- PrOs2B2 (space group Fddd), 189Os Mössbauer spectrum: DFT (r2SCAN) Os Mössbauer isomer shift with respect to the ¹⁸⁹Ir source -0.82 mm/s
- AuRhF6 (space group R-3), at 300 K: DFT (r2SCAN) phonon frequency below which 50% of the heat is carried for a grain size of 100 nm 57 cm-1, phonon frequency below which 90% of the heat is carried for a grain size of 100 nm 134 cm-1
- Hg2ZnSe3 (space group Cc): HSE06 + spin-orbit coupling lowest principal conductivity over scattering time at room temperature without doping 0.00011 ×10¹⁸ per Ω m s, lowest principal conductivity over scattering time at 600 K without doping 0.033 ×10¹⁸ per Ω m s, lowest principal conductivity over scattering time at 900 K without doping 0.26 ×10¹⁸ per Ω m s
- MnSc2S4 (space group Fd-3m, No. 227): Boltzmann equation in r2SCAN mean relative phonon linewidth at room temperature (r2SCAN) 1.3 %
- Ge-I, Br_Ge defect, under the most favorable growth conditions for the defect: r2SCAN with HSE06 band edges (remark: further charges may be stable) defect formation energy at mid-gap 3.81 eV
- TiSi2 on Si(111), with segregated Be: r2SCAN with HSE06 band edges (remark: this method failed its lab check) ΦBn 0.60 eV, ΦBp 0.52 eV
- CsCuPaS4 (space group P21/m, No. 11): r2SCAN+rVV10 reflectance at 450 nm 26 %, reflectance at 550 nm 38 %, reflectance at 633 nm 34 %, reflectance at 650 nm 34 %
- Y2AlSb (space group Amm2): r2SCAN+rVV10 CIE L* 68, CIELAB a* 1, yellowness (b*) -5, CIELAB chroma C* 5
- C16H11NO3 (space group P-1): r2SCAN+rVV10 effective electron mass at 15° to the a direction 2.3 m_e, electron effective mass in a direction tilted 9 degrees from the perpendicular to the ab plane 3.5 m_e, electron effective mass me* (19° off the b-axis) 6.5 m_e
- non-crystalline Zn-In-Sn-O (cation ratio Zn:In:Sn = 55:37:8): r2SCAN+rVV10 (remark: a learned potential made the glass) constant-volume specific heat (harmonic approximation, 100 K) 0.196 J/g·K, constant-volume specific heat (harmonic approximation, 150 K) 0.280 J/g·K, constant-volume specific heat (harmonic approximation, 200 K) 0.342 J/g·K, constant-volume specific heat (harmonic approximation, 250 K) 0.387 J/g·K, constant-volume specific heat (harmonic approximation, 300 K) 0.419 J/g·K, constant-volume specific heat (harmonic approximation, 400 K) 0.457 J/g·K
- LaZn3Ge (space group Cmcm, No. 63): DFT (r2SCAN) maximum ρλ over the transport axes 20.2 ×10⁻¹⁶ Ω m²
- Cu3TiTa3O11 (space group Cc, No. 9), temperature: 300: Boltzmann equation in r2SCAN average κL at room temperature (BTE, r2SCAN) 1.61 W m⁻¹ K⁻¹, minimum over directions of the lattice thermal conductivity κl at room temperature from r2SCAN Boltzmann transport 1.29 W m⁻¹ K⁻¹, lattice thermal conductivity anisotropy ratio κ_max/κ_min at room temperature (BTE, r2SCAN) 1.70, mean relative phonon linewidth at room temperature (BTE, r2SCAN) 5.17 %, fractional contribution of intermode tunnelling to κph at room temperature from the phonon Boltzmann equation in r2SCAN 47.59 %
- C16H12N2OS (space group P-1, No. 2): r2SCAN+rVV10 effective electron mass at 21° to the [10−1] direction 6.5 m_e, electron effective mass me* (12° off the b-axis) 17 m_e, effective electron mass at 20° to the [101] direction 26 m_e
- Li2Pt(IO3)6 (space group P3, No. 143), N_O defect, Wyckoff 3d, x = 0.53, y = 0.39, z = 0.32: r2SCAN with HSE06 band edges emission linewidth at room temperature for hole capture by the -1 charge state 0.56 eV
- AgIn(SO4)2 (space group C2/m, No. 12), H_i defect, under the most favorable growth conditions for the defect: r2SCAN with HSE06 band edges formation energy E_f of the defect with charge +1 for a Fermi level at the top of the valence band -0.89 eV, formation energy E_f of the defect with charge -1 for a Fermi level at the top of the valence band 5.12 eV
- WIr2 (space group Cmcm): DFT (r2SCAN) mean net atomic charge of W from Bader analysis 1.13 e, mean net atomic charge of Ir from Bader analysis -0.56 e
- LaPd3Ga2 (space group P6/mmm): DFT (r2SCAN) Pd quadrupolar coupling constant CQ (absolute value) 62.0 MHz, frequency of the uppermost Pd NQR line 17.3 MHz, electric field gradient (EFG) Vzz at gallium nuclei -8.00 ×10²¹ V/m², EFG asymmetry parameter η at the Ga site 0.00, Ga quadrupolar coupling constant CQ (absolute value) 33.1 MHz, frequency of the uppermost Ga NQR line 16.5 MHz
- Pb3Zn2S2Te3 (space group Imm2): HISS theoretical VBM–CBM gap 0.60 eV
- PuGeF7 (space group P21, No. 4): DFT (r2SCAN) energy above the hull (EAH) 0.0 meV atom⁻¹, cohesion energy 4.80 eV atom⁻¹, density ρ 5.75 g/cm3, ΔHf (incl. SOC) -3.311 eV atom⁻¹
- ScCoGe (space group P4/nmm): DFT (r2SCAN) (remark: The state that began with all its spins parallel has lost its moments, and lies 23 meV per spin above this order in r2SCAN, which is far less than parallel spins do in the model. So its spins don't follow the model, and none of these values can be relied on) Néel temperature TN 272 K, MFA critical temperature Tc 487 K, Curie–Weiss temperature -1040 K, bandwidth of the spin-wave dispersion 412 meV, speed of the fastest magnons 130 km s⁻¹
- (10-12) Ti2Sn surface (space group P63/mmc, No. 194): DFT (r2SCAN) surface formation energy 1.64 J/m2
- Hf2NbV5S12 (space group P1, No. 1): MACE-MPA-0 (machine-learned potential) softest optical mode frequency at q = 0 (negative if unstable) 48.75 cm-1
- MgZrPtCu (space group F-43m, No. 216): DFT (r2SCAN) imaginary dielectric function ε2 (interband only) at 0.5 eV 59, imaginary dielectric function ε2 (interband only) at 0.75 eV 33, imaginary dielectric function ε2 (interband only) at 1 eV 28, imaginary dielectric function ε2 (interband only) at 1.25 eV 20, imaginary dielectric function ε2 (interband only) at 1.5 eV 14, imaginary dielectric function ε2 (interband only) at 2 eV 14
- non-crystalline In-Zn-Sn-O (cation ratio In:Zn:Sn = 42:33:25): r2SCAN+rVV10 (remark: a learned potential made the glass) mean Born effective charge (BEC) on indium atoms 3.26 e, mean Born effective charge (BEC) on oxygen atoms -2.11 e, mean Born effective charge (BEC) on tin atoms 4.00 e, mean Born effective charge (BEC) on zinc atoms 2.18 e
- Ag4Tl4S6TeSe (space group P1, No. 1), ε_[001] = +1.2%, uniaxial: DFT (PBEsol) lattice parameter a 7.219 Å, unit-cell parameter b 7.252 Å, c-axis length 8.521 Å, density ρ 6.482 g/cm3, ⟨dNN⟩ 2.534 Å, minimum first-shell distance around Se 2.627 Å
- Na8SeO3 (space group Pm-3m, No. 221): DFT (r2SCAN) conduction-band effective mass 0.34 m_e
- BaLaRh2N2 (space group P-4m2, No. 115): DFT (r2SCAN) per-atom electron population of the occupied Rh(4d) states 7.9, band center ε_4d − EF of occupied Rh states -2.43 eV, per-atom electron population of the occupied N(2p) states 4.0, band center ε_2p − EF of occupied N states -4.18 eV
- (10-11) FeGa surface (space group R-3m, No. 166), terminated by 2 Ga, with FeGa2 beneath: DFT (r2SCAN) E_vac − EF 4.47 eV
- K2NiF4-type Ba2SnO4: DFT (r2SCAN) enthalpy of formation -2.61 eV atom⁻¹
- Ag3Cr(PO4)2 (space group C2/m, No. 12): r2SCAN + spin-orbit coupling anisotropy constant K 0.035 MJ/m³, magnetic anisotropy ΔE 0.036 meV per magnetic atom
- (2 0 -1) monoclinic Cr3Te4 surface: DFT (r2SCAN) surface formation energy 0.27 J/m2
- FeCoNi2 (space group P4/mmm, No. 123): HISS (remark: doubtful: it relaxed to a cell whose proportions differ from the given one's by over 8%) softest optical mode frequency at q = 0 (negative if unstable) 209.7 cm-1